Pt4AgB (C2/c) was studied in r2SCAN meta-GGA, where its width of hyperbolic range equals 0.00 eV and its mean interband ε2 from 800 to 2500 nm equals 46.